Computed values

compound	symmetry	observed	functional	remark	formation energy [eV per atom]
BaGa2B2O7	Cmcm	-	SevenNet-l3i5 (machine-learned potential)	-	-2.36
KGaTe2	C2	-	r²SCAN+rVV10	-	-0.83
Sn27O52	P2/m	-	r2SCAN	-	-1.82
Ba3GeS2O3	R3m	-	r2SCAN	-	-2.29
Ba3SrTi4O12	I4mm	-	r2SCAN	-	-3.41
Ta4Ag	I4/m	-	LDA	doubtful: it includes the strain energy of another functional's geometry	0.20
La3Pt6CuAu2	C2/m	-	HSE06	-	-0.80
Ca2Pd2Cu	Fdd2	-	r2SCAN	-	-0.56
SnVO4	Cmmm	-	r²SCAN+U	-	-2.19
α-YDS	-	-	r2SCAN	-	-3.50
Ti2NbSn	Fm-3m	-	PBEsol	-	-0.30
CaMgAgGa2	I-4m2	-	r2SCAN	-	-0.34
SrIrZnGa2	P4/mmm	-	r2SCAN	-	-0.46
BaHf(BO3)2	R-3c	-	r2SCAN	-	-3.21
La6AlTe2	P-62m	-	PET-MAD-S 1.6 (machine-learned potential)	-	-0.87
TiAgAl2	P4mm	-	PET-OMat-S (machine-learned potential)	-	-0.12
Ti5As3N	P63/mcm	-	r2SCAN	-	-1.21
Sr3MgGeP4	P2_1/c	-	r2SCAN	-	-1.03
Ra2CdNpO6	Fm-3m	-	r²SCAN+U	-	-2.82
Zr4RuRh3	Amm2	-	LDA	doubtful: it includes the strain energy of another functional's geometry	-0.75
Rb2LaScS4	P2/m	-	r²SCAN+rVV10	-	-2.06
NiAgCu5	R3m	-	r2SCAN	-	0.11
Ba2AgHfS5	Cmc2_1	-	r²SCAN+rVV10	-	-1.69
magnesium monoxide	-	formation enthalpy = -3.1188 eV/atom (periclase)	PET-OMATPES (a learned potential that was trained on r²SCAN), at its own relaxed structure and not DFT's	-	-2.97
CdBeTiSe4	I-4	-	PET-MAD-S 1.6 (machine-learned potential)	-	-0.91
C13H13N3OS	P2_1	-	r²SCAN+rVV10	-	-0.08
double perovskite barium magnesium tungstate	Fm-3m	-	B3LYP	-	-2.96
AgBePO4	I-4	-	r2SCAN	-	-2.15
Nd2Pd3Sb4	Pnma	-	r²SCAN+rVV10	-	-0.86
Dy3Li3Si2Ge	P-62m	-	PBEsol	-	-0.63
BaBe(CO3)2	C2	-	HSE06	-	-2.16
Sn3GeO8	Immm	-	rSCAN	doubtful: it includes the strain energy of another functional's geometry	-1.91